| Compound | Symmetry | Theory | Result |
|---|---|---|---|
| Ba2LiO2Br | R-3m | r2SCAN+D4 | lowest optical phonon at the zone centre (negative if imaginary) 41.29 cm⁻¹; mean electronic relative permittivity 3.184; long-wavelength refractive index (mean over directions) 1.784; birefringence (extraordinary less ordinary index) -0.128 |
| RbTlS | Pnma | r2SCAN+rVV10 | formation energy -0.9 eV/atom |
| trigonal CdAs2O6(10-10) with a rhombohedral AlF3(01-12) overlayer | - | r2SCAN+rVV10 with HSE06 band edges | valence offset (film less substrate) -1.26 eV; conduction offset (film less substrate) 5.26 eV |
| Ba2AlMoO6 | I4/mmm | HSE06 hybrid DFT | theoretical band gap 1.4 eV |